Pd2KCs3H4 [Amm2, no. 38] by r²SCAN => cell volume 512.8 Å³, number of formula units Z 2
Fe2MnCoO6 [R3, no. 146] by HSE06 => unit cell volume (hexagonal axes, Z = 3) 293.1 Å³
FePtNi [P3m1] by EAM (force field) => cell volume V (Z = 1) 36.40 Å³, volume per atom 12.13 Å³
spinel In2NiO4 by rVV10 => volume of the conventional unit cell (56 atoms) 739.6 Å³, volume per atom 13.21 Å³
PbCaC2O6 [R-3, no. 148] by MACE-MPA-0 (machine-learned potential) => volume of the unit cell (hexagonal axes, Z = 3) 419.1 Å³, volume per atom 13.97 Å³
Y3GaInN5 [Imm2] by PBEsol => conventional cell volume 263.7 Å³, number of atoms in the cell 20
1T-SnSe2 by r2SCAN+rVV10 => cell volume V (3 atoms) 79.23 Å³
YMnCo [Imma] by MACE-MPA-0 (machine-learned potential) => volume of the conventional unit cell 196.0 Å³, number of atoms in the cell 12
Sn2Hf2SeS [P4mm, no. 99] by LDA => volume of the conventional unit cell 119.1 Å³, number of atoms in the cell 6, volume per atom 19.86 Å³
W8Cu4BiY3O32 [C2, no. 5] by HSE06 => unit cell volume (96 atoms) 1210 Å³
Ga3AlAs3Sb [Pmm2] by PW91 => unit cell volume (8 atoms) 201.0 Å³
Y5CSe4 [I4/m, no. 87] by PBEsol => unit cell volume (20 atoms) 435.1 Å³
SnInSiSb [P4/nmm, no. 129] by r2SCAN+rVV10 => volume of the unit cell 216.2 Å³, number of atoms in the cell 8
Cd3HgSe2Te2 [P3m1] by PET-OMat-S (machine-learned potential) => volume of the unit cell 265.5 Å³, number of formula units Z 1
Ni2WB2 [Cmmm, no. 65] by r²SCAN => volume of the unit cell 94.50 Å³, number of atoms in the cell 10, volume per atom 9.450 Å³
C15 Ni2Hf [Fd-3m, no. 227] by PBEsol => unit-cell volume 319.6 Å³, number of atoms in the cell 24
Bi6Se4S2Te3 [Cm, no. 8] by HSE06+D3 => cell volume V (30 atoms) 912.0 Å³
InTiZr2 [C2/m, no. 12] by r²SCAN => volume of the unit cell 342.6 Å³, number of atoms in the cell 16
rhombohedral Sb [R-3m] by PBE => cell volume V (hexagonal axes, 6 atoms) 190.9 Å³, volume per atom 31.82 Å³
HgBaF4 [R-3m, no. 166] by PBE => conventional cell volume (hexagonal axes, Z = 3) 324.0 Å³
NbTi2Mn3P6 [P-31m, no. 162] by SevenNet-0 (machine-learned potential) => cell volume V 176.5 Å³, number of formula units Z 1
ScCrB4 [Cmmm] by PBE => unit cell volume (Z = 4) 215.0 Å³
Li3PoF [Pm-3m] by r2SCAN+rVV10 => unit cell volume 77.80 Å³, number of atoms in the cell 5
Fe2Pr5B6 [R-3m, no. 166] by r²SCAN => conventional cell volume (hexagonal axes, 39 atoms) 656.8 Å³